DFT-r2SCAN run on Ga₃SnSr₂ (space group Fmmm, No. 69) finished: E_above_hull = 0.0 meV/atom, cohesive energy per atom = 3.19 eV per atom, electronic DOS g(E_F) = 0.23 per eV per atom, unenhanced Sommerfeld coefficient γ = 3.30 mJ/(mol K²), density = 5.12 g/cc, heat of formation with spin-orbit effects included = -0.630 eV per atom
DFT-r2SCAN run on Cr₂GeS₄ (space group Fd-3m, No. 227) finished: E_above_hull = 86 meV/atom, cohesive energy per atom = 3.98 eV per atom, electronic DOS g(E_F) = 0.36 per eV per atom, unenhanced Sommerfeld coefficient γ = 5.95 mJ/(mol K²), density = 3.73 g/cc
DFT-r2SCAN run on As₂CoLaRh (space group P4/nmm, No. 129) finished: E_above_hull = 82 meV/atom, cohesive energy per atom = 4.84 eV per atom, electronic DOS g(E_F) = 0.51 per eV per atom, unenhanced Sommerfeld coefficient γ = 6.00 mJ/(mol K²), density = 8.34 g/cc
DFT-r2SCAN run on Sc3GeC (space group Pm-3m) finished: E_above_hull = 0.0 meV/atom, cohesive energy per atom = 5.57 eV per atom, electronic DOS g(E_F) = 0.47 per eV per atom, unenhanced Sommerfeld coefficient γ = 5.50 mJ/(mol K²), density = 4.18 g/cc
DFT-r2SCAN run on Ca₁₀O₃Sb₄ (space group I4/mmm, No. 139) finished: E_above_hull = 81 meV/atom, cohesive energy per atom = 4.16 eV per atom, electronic DOS g(E_F) = 0.36 per eV per atom, unenhanced Sommerfeld coefficient γ = 14.4 mJ/(mol K²), density = 3.89 g/cc, heat of formation with spin-orbit effects included = -1.829 eV per atom
DFT-r2SCAN run on BaCd₂Mg₆ (space group P4/mmm, No. 123) finished: E_above_hull = 28 meV/atom, cohesive energy per atom = 1.74 eV per atom, electronic DOS g(E_F) = 0.43 per eV per atom, unenhanced Sommerfeld coefficient γ = 9.09 mJ/(mol K²), density = 3.57 g/cc
DFT-r2SCAN run on Ag₄BaSn (space group F-43m, No. 216) finished: E_above_hull = 91 meV/atom, cohesive energy per atom = 3.00 eV per atom, electronic DOS g(E_F) = 0.03 per eV per atom, unenhanced Sommerfeld coefficient γ = 0.42 mJ/(mol K²), density = 8.39 g/cc, heat of formation with spin-orbit effects included = -0.200 eV per atom
DFT-r2SCAN run on HfInRh₂ (space group P4/mmm, No. 123) finished: E_above_hull = 50 meV/atom, cohesive energy per atom = 5.73 eV per atom, electronic DOS g(E_F) = 0.40 per eV per atom, unenhanced Sommerfeld coefficient γ = 3.80 mJ/(mol K²), density = 12.3 g/cc, heat of formation with spin-orbit effects included = -0.825 eV per atom
DFT-r2SCAN run on Ga₃In₂Pd (space group P6₃/mmc, No. 194) finished: E_above_hull = 155 meV/atom, cohesive energy per atom = 3.00 eV per atom, electronic DOS g(E_F) = 0.32 per eV per atom, unenhanced Sommerfeld coefficient γ = 4.62 mJ/(mol K²), density = 7.95 g/cc
r2SCAN+rVV10 run on S₃Te₄Y₈Zn (space group R-3m, No. 166) finished: E_above_hull = 34 meV/atom, cohesive energy per atom = 5.18 eV per atom, electronic DOS g(E_F) = 0.55 per eV per atom, unenhanced Sommerfeld coefficient γ = 20.8 mJ/(mol K²), density = 5.66 g/cc, heat of formation with spin-orbit effects included = -1.698 eV per atom
DFT-r2SCAN run on AlB₄Mo₃ (space group Pmmm, No. 47) finished: E_above_hull = 38 meV/atom, cohesive energy per atom = 6.10 eV per atom, electronic DOS g(E_F) = 0.33 per eV per atom, unenhanced Sommerfeld coefficient γ = 6.16 mJ/(mol K²), density = 7.32 g/cc
DFT-r2SCAN run on As₂BaRh₄ (space group P4₂/mnm, No. 136) finished: E_above_hull = 115 meV/atom, cohesive energy per atom = 4.77 eV per atom, electronic DOS g(E_F) = 0.69 per eV per atom, unenhanced Sommerfeld coefficient γ = 11.41 mJ/(mol K²), density = 9.48 g/cc